We ran r²SCAN+rVV10 on SrAgPb (P6_3/mmc) and found that its cell volume V is 167.6 Å³, its number of atoms in the cell is 6 and its volume per atom is 27.93 Å³.
When ScNi3Si2 (C2/m) is calculated with r²SCAN, the cell volume V is 468.0 Å³ and the number of formula units Z is 6.
When Y3SiBi2 (Cmcm) is calculated with r²SCAN, the cell volume V is 680.9 Å³ and the number of atoms in the cell is 24.
We ran PET-OMat-S (machine-learned potential) on Ba2TiS3Se (Immm) and found that its cell volume V (14 atoms) is 378.5 Å³.
We ran mBEEF on LaAuSeTe (R-3m) and found that its cell volume V (hexagonal axes) is 758.4 Å³, its number of atoms in the cell is 24 and its volume per atom is 31.60 Å³.
We ran GGA-PBE on SrScCu10 (P6/mmm) and found that its cell volume V (12 atoms) is 182.4 Å³.
We ran r²SCAN on LuCo2Zn4 (I4/mmm) and found that its cell volume V is 199.6 Å³ and its number of atoms in the cell is 14.
When La2NiFeO6 (P2_1/c) is calculated with r²SCAN+U, the cell volume V (20 atoms) is 236.6 Å³.
When ScAuSn (P6_3/mmc) is calculated with r²SCAN, the cell volume V (6 atoms) is 124.6 Å³ and the volume per atom is 20.76 Å³.
When BaAgSi3 (I4mm) is calculated with OFR2, the cell volume V is 205.4 Å³ and the number of formula units Z is 2.
When La3Ni2Rh2Ge4 (Immm) is calculated with r²SCAN, the cell volume V (22 atoms) is 437.1 Å³ and the volume per atom is 19.87 Å³.
We ran r²SCAN on VZnC (P-1) and found that its cell volume V is 853.2 Å³ and its number of formula units Z is 24.
When LaAlSeS (Pm) is calculated with GGA-PBEsol, the cell volume V is 91.41 Å³ and the number of atoms in the cell is 4.
When ZnHgSe2 (Cm) is calculated with r²SCAN, the cell volume V is 413.9 Å³ and the number of formula units Z is 4.
When PtCuGe2 (Pnnm) is calculated with GGA-PBEsol, the cell volume V (8 atoms) is 128.0 Å³.
When NaGaSe2 (Fdd2) is calculated with r²SCAN+rVV10, the cell volume V (Z = 8) is 798.4 Å³.
When Y2ZnNiB2N2 (P-4m2) is calculated with r²SCAN, the cell volume V (Z = 1) is 94.42 Å³.
We ran MS-PBEl on BaSrZnO2Br2 (Cm) and found that its cell volume V (14 atoms) is 347.2 Å³ and its volume per atom is 24.80 Å³.
We ran r²SCAN on Ti3SbN (Pm-3m) and found that its cell volume V is 74.10 Å³ and its number of atoms in the cell is 5.
We ran MACE-MPA-0 (machine-learned potential) on Co2Ag3Cu2 (C2/m) and found that its cell volume V (14 atoms) is 202.3 Å³.
We ran r²SCAN+rVV10 on Cs4Th3PuS8 (R-3m) and found that its cell volume V (hexagonal axes) is 1450 Å³ and its number of formula units Z is 3.
We ran r²SCAN+rVV10 on Zn4Al4Sb3AsTe4 (Pm) and found that its cell volume V is 444.3 Å³ and its number of atoms in the cell is 16.
We ran r²SCAN on Ca2Pt2Ge (Immm) and found that its cell volume V is 210.2 Å³ and its number of atoms in the cell is 10.
When Pd3Cu7 (C2/m) is calculated with GGA-PBEsol, the cell volume V is 247.5 Å³, the number of atoms in the cell is 20 and the volume per atom is 12.38 Å³.